Simulation summary

ZrCo4Sn [F-43m] was studied in LDA, where its DOS near EF (about ±0.2 eV) equals 1.565 states/eV per atom, its degree of spin polarisation around EF equals -42.45 % and its maximum local spin moment equals 1.030 μ_B. Within PBEsol, tetragonal ordered W1.5Mo1.5Pt [P-4m2] (+2.4% equibiaxial strain in (001), other strain components zero) is found to have a DOS near EF (about ±0.2 eV) of 0.857 states/eV per atom, a strain energy of 33.26 meV/atom and a mean in-plane stress σ∥ (positive = tensile) of 13.98 GPa. tetragonal MnRu5Ga4 [P4/mmm] (using the MnCo5Ga4 cell parameters) was studied in HSEsol, where its DOS near EF (about ±0.2 eV) equals 0.399 states/eV per atom, its degree of spin polarisation around EF equals 40.47 % and its maximum local spin moment equals 3.367 μ_B. Within PBEsol, tetragonal Ti3HfCN3 [P4/mmm] (+4.5% [110] uniaxial strain, lateral dimensions fixed) is found to have a DOS near EF (about ±0.2 eV) of 0.398 states/eV per atom, a strain energy of 31.75 meV/atom and a uniaxial tensile stress (negative in compression) of 21.08 GPa.